We ran HSE06 on a-Si₀.₆₅Al₀.₂₉Y₀.₀₆O₀.₉₁₂N₀.₆₀₈ (remark: a learned potential made the glass) and found that its calculated band gap (tail states included) is 4.66 eV.